Computed values

R-3m Pt3Te4(0001) on Cmce Ba2PdF6(111)
functional: r²SCAN+rVV10
remark: this method failed a lab check: work of separation
interface separation energy: 0.21 J/m^2